| formula | space group | case | method | remark | result | observed |
|---|---|---|---|---|---|---|
| bismuth tantalate (BiTaO4) | Pnc2 | - | r2SCAN meta-GGA | signs depend on the cell's orientation | Pockels coefficient (r51) 10.2 pm/V; Pockels coefficient (r33) 6.59 pm/V; Pockels coefficient (r23) 5.09 pm/V; Pockels coefficient (r13) 4.86 pm/V; Pockels coefficient (r42) 3.82 pm/V | - |
| tetragonal lanthanum oxychloride | - | - | r2SCAN meta-GGA | without LO-TO splitting | top optical phonon 464 cm⁻¹ | - |
| Ca2O4V | Fd-3m | - | HSE06 hybrid DFT | - | theoretical least direct gap 2.69 eV; density 3.52 g/cm³; energy above competing phases 123 meV/atom | - |
| CuIr2Ti | P4/mmm | - | r2SCAN meta-GGA | - | mean Bader basin volume (Ti) 8.5 Å³; mean Bader basin volume (Ir) 17.8 Å³; mean Bader basin volume (Cu) 10.6 Å³ | - |
| Mn2RuPt9 | P4/mmm | - | r2SCAN meta-GGA | - | states at the Fermi level per eV per atom of its element (Mn 3d) 0.11; states at the Fermi level per eV per atom of its element (Ru 4d) 0.84; states at the Fermi level per eV per atom of its element (Pt 5d) 0.71 | - |
| Co2Ni3Th | Cmmm | - | PBEsol+DMFT at 600 K with a fixed double counting, paramagnetic | - | paramagnet's gap by DMFT 0.0 eV; mass enhancement by DMFT 1.80; electronic heat capacity coefficient γ by DMFT, per formula unit 42.8 mJ/(mol K²); largest instantaneous local moment along one axis by DMFT 1.55 μB; paramagnet's largest lasting local moment along one axis by DMFT 0.64 μB | - |
| Bi2S4Sb4Te5 | - | substitutional tin impurity at the bismuth site (SnBi) (next to 2 S and 4 Te) in a sheet, site fraction 1/4 | r2SCAN meta-GGA | doubtful: the moment doesn't fit the electron count, so bands are partly filled on this k-mesh | net spin moment of the cell 0.666 μB; largest spin moment on one atom 0.091 μB | - |
| Fe5Ga | Cmmm | (001) biaxial strain, ε = +1.6% | r2SCAN meta-GGA | - | lowest optical phonon at the zone centre (negative if imaginary) 92.50 cm⁻¹ | - |
| Co3Ti7 | P6_3mc | - | r2SCAN meta-GGA | - | interband ε2 (0.5 eV) 101; interband ε2 (0.75 eV) 74; interband ε2 (1 eV) 43; interband ε2 (1.25 eV) 40; interband ε2 (1.5 eV) 36; interband ε2 (2 eV) 28 | - |
| Br4Ra4Sb | C2/m | - | r²SCAN+rVV10 | - | unscreened plasma energy of free electrons 1.72 eV; least unscreened plasma energy over polarisations 1.00 eV; lowest plasmon 1.16 eV; width of clear window above plasmon 0.79 eV; sunlight absorbed by an opaque piece 81 %; daylight through a 10 nm film 82 % | - |
| Ca2LaSr8 | C2/m | - | r2SCAN meta-GGA | - | bulk modulus 14 GPa | - |
| Pd6PtZn | Fm-3m | - | r2SCAN meta-GGA | metallic, and in good metals electrons carry most of the heat | bulk over shear modulus 3.63; longitudinal sound speed 4.55 km/s; transverse sound speed 2.04 km/s; mean sound speed 2.31 km/s; Debye temperature 280 K; minimum lattice thermal conductivity 0.80 W/(m K) | - |
| amorphous Te50Ge31Se19 | - | - | r²SCAN+rVV10 | a learned potential made the glass | harmonic heat capacity (100 K) 0.187 J/(g K); harmonic heat capacity (150 K) 0.214 J/(g K); harmonic heat capacity (200 K) 0.227 J/(g K); harmonic heat capacity (250 K) 0.233 J/(g K); harmonic heat capacity (300 K) 0.237 J/(g K); harmonic heat capacity (400 K) 0.241 J/(g K) | - |
| calcium metagermanate (CaGeO3) | I4_1/a | - | r2SCAN meta-GGA | - | bulk over shear modulus 1.92; longitudinal sound speed 7.04 km/s; transverse sound speed 3.90 km/s; mean sound speed 4.35 km/s; Debye temperature 564 K; minimum lattice thermal conductivity 1.6 W/(m K) | longitudinal speed of sound 6.97 km/s (garnet, polycrystal, sample density 4.35 g/cm3), transverse speed of sound 3.91 km/s (garnet, polycrystal, sample density 4.35 g/cm3) |
| Mo6O24Zn7 | P-1 | - | r²SCAN+U | - | nearest neighbours (Mo–O) 1.74 Å; nearest neighbours (Zn–O) 1.90 Å | - |
| CoGeF6 | R-3 | - | HSE06 hybrid DFT | - | electronic permittivity 2.19; refractive index 1.48; birefringence 0.008; reflectance below the gap 0.038; electronic polarisability 6.45 Å³ per formula unit | - |